DFT results

PBEsol+D3(BJ) run on O₂Ti (Fd-3m) finished: cell volume (Z = 8) = 574.7 Å³
PET-OMat-S (machine-learned potential) run on Al₃As₂In₃P₄ (P3m1) finished: volume of the unit cell (12 atoms) = 293.4 Å³
HSE06+D3(BJ) run on S₄TiV (P2/m) finished: unit cell volume = 103.7 Å³, number of atoms in the cell = 6
HSE06 run on AcO₆Ra₂Ta (R3) finished: unit cell volume (hexagonal axes) = 553.5 Å³, number of formula units Z = 3
GGA-PBE run on Ag₃Au (Cmmm) finished: cell volume V (8 atoms) = 142.6 Å³
GGA-PBEsol run on AlBiO₄ (Cmmm) finished: conventional cell volume (Z = 2) = 135.2 Å³
GGA-PBEsol run on Br₃CaCs (P6₃/mmc) finished: unit cell volume = 363.5 Å³, number of atoms in the cell = 10
HISS run on NiV₅ (Cmmm) finished: cell volume V (12 atoms) = 149.5 Å³